Computed values

r2SCAN run on Fe4Pd5 in I4/mmm, no. 139 finished: volume of the conventional unit cell (18 atoms) = 250.2 Å³, volume per atom = 13.90 Å³